Computed values

crystal, space group, method, unit cell volume (Z = 4) [Å³], volume per atom [Å³]
GaRhRuTa, "F4̄3m, #216", DFT (r2SCAN), 235.5, 14.72